Crystal	Symmetry	Theory	Result
V5Mo4	I4/mmm	r²SCAN	field gradient Vzz (Mo) 0.56 ×10²¹ V/m²; field gradient's asymmetry (Mo) 0.36; quadrupole coupling size (Mo) 0.298 MHz; highest NQR line (Mo) 0.087 MHz
AlAu₂Cu₆	C2/m	r²SCAN	field gradient Vzz (Al) 0.66 ×10²¹ V/m²; field gradient's asymmetry (Al) 0.48; quadrupole coupling size (Al) 2.33 MHz; highest NQR line (Al) 0.670 MHz
In₄Pd₂IrBa	R3̄m	r²SCAN	field gradient Vzz (Ba) 1.45 ×10²¹ V/m²; field gradient's asymmetry (Ba) 0.00; quadrupole coupling size (Ba) 8.28 MHz; highest NQR line (Ba) 4.14 MHz; field gradient Vzz (Pd) -1.32 ×10²¹ V/m²; field gradient's asymmetry (Pd) 0.00
ScCo₃Cs₂F₁₂	P1̄	r²SCAN+U	field gradient Vzz (Cs) 1.01 ×10²¹ V/m²; field gradient's asymmetry (Cs) 0.51; quadrupole coupling size (Cs) 0.084 MHz; highest NQR line (Cs) 0.017 MHz; field gradient Vzz (Sc) 1.92 ×10²¹ V/m²; field gradient's asymmetry (Sc) 0.45
AlRh₃Ti₂	P3̄m1	r²SCAN	field gradient Vzz (Al) -0.29 ×10²¹ V/m²; field gradient's asymmetry (Al) 0.00; quadrupole coupling size (Al) 1.01 MHz; highest NQR line (Al) 0.304 MHz
ScCuAu2	Pmmn	r²SCAN	field gradient Vzz (Sc) -0.40 ×10²¹ V/m²; field gradient's asymmetry (Sc) 0.83; quadrupole coupling size (Sc) 2.14 MHz; highest NQR line (Sc) 0.424 MHz; field gradient Vzz (Cu) 1.59 ×10²¹ V/m²; field gradient's asymmetry (Cu) 0.68
ZnRu₅Nb₂B₂	P4/mbm	r²SCAN	field gradient Vzz (Nb) 2.78 ×10²¹ V/m²; field gradient's asymmetry (Nb) 0.49; quadrupole coupling size (Nb) 21.5 MHz; highest NQR line (Nb) 3.52 MHz; field gradient Vzz (Zn) 0.44 ×10²¹ V/m²; field gradient's asymmetry (Zn) 0.00
Al₄Mg	Immm	r²SCAN	field gradient Vzz (Mg) 0.25 ×10²¹ V/m²; field gradient's asymmetry (Mg) 0.53; quadrupole coupling size (Mg) 1.23 MHz; highest NQR line (Mg) 0.350 MHz
C14 Laves phase Au₂K	P6₃/mmc	r²SCAN	field gradient Vzz (K) -0.75 ×10²¹ V/m²; field gradient's asymmetry (K) 0.00; quadrupole coupling size (K) 1.09 MHz; highest NQR line (K) 0.544 MHz
HgAg₂SiSeS₃	Cm	r²SCAN	field gradient Vzz (Ag) -6.03 ×10²¹ V/m²; field gradient's asymmetry (Ag) 0.86; field gradient Vzz (Si) 0.83 ×10²¹ V/m²; field gradient Vzz (Se) -25.5 ×10²¹ V/m²; field gradient's asymmetry (Se) 0.72
CuSc₂Y	Pnma	r²SCAN	field gradient Vzz (Cu) 6.01 ×10²¹ V/m²; field gradient's asymmetry (Cu) 0.15; quadrupole coupling size (Cu) 32.0 MHz; highest NQR line (Cu) 16.0 MHz
Y3Ni2In3	P-62m	r²SCAN	field gradient Vzz (Y) 4.17 ×10²¹ V/m²; field gradient's asymmetry (Y) 0.16; field gradient Vzz (Ni) 6.15 ×10²¹ V/m²; field gradient's asymmetry (Ni) 0.00; quadrupole coupling size (Ni) 24.1 MHz; highest NQR line (Ni) 12.0 MHz
InYBr₄	C2/m	r²SCAN+rVV10	field gradient Vzz (Y) -6.28 ×10²¹ V/m²; field gradient's asymmetry (Y) 0.57; field gradient Vzz (In) 3.69 ×10²¹ V/m²; field gradient's asymmetry (In) 0.96; quadrupole coupling size (In) 68.8 MHz; highest NQR line (In) 10.6 MHz
La2ZnO4	Pnma	r²SCAN	field gradient Vzz (Zn) 20.0 ×10²¹ V/m²; field gradient's asymmetry (Zn) 0.23; quadrupole coupling size (Zn) 59.0 MHz; highest NQR line (Zn) 17.5 MHz
CoCs₂P₄O₁₂	P2₁/c	r²SCAN+U	field gradient Vzz (Co) 9.28 ×10²¹ V/m²; field gradient's asymmetry (Co) 0.45; quadrupole coupling size (Co) 94.2 MHz; highest NQR line (Co) 19.8 MHz
KCuZrCl6	P-31c	r²SCAN+rVV10	field gradient Vzz (K) -0.85 ×10²¹ V/m²; field gradient's asymmetry (K) 0.00; quadrupole coupling size (K) 1.24 MHz; highest NQR line (K) 0.621 MHz; field gradient Vzz (Cu) 1.20 ×10²¹ V/m²; field gradient's asymmetry (Cu) 0.00
Hf₂K₂O₅	Pnna	r²SCAN	field gradient Vzz (K) -4.60 ×10²¹ V/m²; field gradient's asymmetry (K) 0.03; quadrupole coupling size (K) 6.70 MHz; highest NQR line (K) 3.35 MHz; field gradient Vzz (Hf) -10.7 ×10²¹ V/m²; field gradient's asymmetry (Hf) 0.34
Zn₂Ni₇Sc₃	R3̄m	r²SCAN	field gradient Vzz (Zn) -5.70 ×10²¹ V/m²; field gradient's asymmetry (Zn) 0.00; quadrupole coupling size (Zn) 16.8 MHz; highest NQR line (Zn) 5.05 MHz
GaSc₂N	R3̄m	r²SCAN	field gradient Vzz (Sc) 0.80 ×10²¹ V/m²; field gradient's asymmetry (Sc) 0.00; quadrupole coupling size (Sc) 4.27 MHz; highest NQR line (Sc) 0.915 MHz; field gradient Vzz (Ga) -18.3 ×10²¹ V/m²; field gradient's asymmetry (Ga) 0.00
BiZnCa₂As	P2₁/m	r²SCAN+rVV10	field gradient Vzz (Zn) 11.4 ×10²¹ V/m²; field gradient's asymmetry (Zn) 0.56; quadrupole coupling size (Zn) 33.5 MHz; highest NQR line (Zn) 9.54 MHz; field gradient Vzz (Bi) -12.6 ×10²¹ V/m²; field gradient's asymmetry (Bi) 0.54
Ag₆CaBa₁₂	Im3̄	r²SCAN	field gradient Vzz (Ba) -3.00 ×10²¹ V/m²; field gradient's asymmetry (Ba) 0.65; quadrupole coupling size (Ba) 17.1 MHz; highest NQR line (Ba) 9.14 MHz; field gradient Vzz (Ca) 0.00 ×10²¹ V/m²; field gradient Vzz (Ag) 7.64 ×10²¹ V/m²
SnGe₂Se₃	P2₁/m	r²SCAN+rVV10	field gradient Vzz (Sn) -11.2 ×10²¹ V/m²; field gradient's asymmetry (Sn) 0.62
SnV₄GeC₂	P6̄m2	r²SCAN	field gradient Vzz (Sn) -26.3 ×10²¹ V/m²; field gradient's asymmetry (Sn) 0.00; field gradient Vzz (Ge) -17.1 ×10²¹ V/m²; field gradient's asymmetry (Ge) 0.00; quadrupole coupling size (Ge) 81.3 MHz; highest NQR line (Ge) 13.5 MHz
YbCrMnP2	I-4m2	r²SCAN	field gradient Vzz (Cr) 2.22 ×10²¹ V/m²; field gradient's asymmetry (Cr) 0.00; quadrupole coupling size (Cr) 8.04 MHz; highest NQR line (Cr) 4.02 MHz; field gradient Vzz (Mn) 3.31 ×10²¹ V/m²; field gradient's asymmetry (Mn) 0.00
Au₆Cu₅Ni	Immm	r²SCAN	field gradient Vzz (Ni) -0.95 ×10²¹ V/m²; field gradient's asymmetry (Ni) 0.54; quadrupole coupling size (Ni) 3.72 MHz; highest NQR line (Ni) 1.95 MHz
Ag₂RbSbSe₄	I4̄2m	r²SCAN+rVV10	field gradient Vzz (Sb) 0.88 ×10²¹ V/m²; field gradient's asymmetry (Sb) 0.00; quadrupole coupling size (Sb) 11.6 MHz; highest NQR line (Sb) 3.48 MHz; field gradient Vzz (Se) 41.5 ×10²¹ V/m²; field gradient's asymmetry (Se) 0.62
Ir₂RuNi₂	Immm	r²SCAN	field gradient Vzz (Ni) 2.10 ×10²¹ V/m²; field gradient's asymmetry (Ni) 0.33; quadrupole coupling size (Ni) 8.24 MHz; highest NQR line (Ni) 4.20 MHz; field gradient Vzz (Ru) 2.49 ×10²¹ V/m²
Ti2Mn2RuIrSi2	P-4m2	r²SCAN	field gradient Vzz (Si) -0.52 ×10²¹ V/m²; field gradient's asymmetry (Si) 0.91
AgCuCa	P6̄m2	r²SCAN	field gradient Vzz (Ca) -0.80 ×10²¹ V/m²; field gradient's asymmetry (Ca) 0.00; quadrupole coupling size (Ca) 0.785 MHz; highest NQR line (Ca) 0.168 MHz; field gradient Vzz (Cu) 3.81 ×10²¹ V/m²; field gradient's asymmetry (Cu) 0.00
Hf4SiAs	P4/mcc	r²SCAN	field gradient Vzz (As) 16.6 ×10²¹ V/m²; field gradient's asymmetry (As) 0.00; quadrupole coupling size (As) 125 MHz; highest NQR line (As) 62.6 MHz
Sn₄OF₆	P2₁2₁2₁	r²SCAN	field gradient Vzz (O) -7.70 ×10²¹ V/m²; field gradient's asymmetry (O) 0.04; quadrupole coupling size (O) 4.77 MHz; highest NQR line (O) 1.43 MHz
PdPTe	Pbcn	r²SCAN+rVV10	field gradient Vzz (P) -6.80 ×10²¹ V/m²; field gradient's asymmetry (P) 0.97; field gradient Vzz (Te) 41.1 ×10²¹ V/m²; field gradient's asymmetry (Te) 0.82